Computed values

| crystal | space group | functional | result | measured |
|---|---|---|---|---|
| wurtzite beryllium selenide | P63mc, hexagonal | r2SCAN+rVV10 | crystal density 4.25 g cm⁻³; energy above the convex hull of competing phases 8 meV per atom; atomization energy per atom 4.23 eV/atom | BeSe (F-43m): cohesive energy 725 kJ/mol (heats of formation); BeSe (zincblende, F-43m): density 4.32 g/cm³ (calculated (X-ray) density) |
| RbSrLa(PO4)2 | P64, hexagonal | DFT (PBEsol) | crystal density 4.25 g cm⁻³; energy above the convex hull of competing phases -8 meV per atom | - |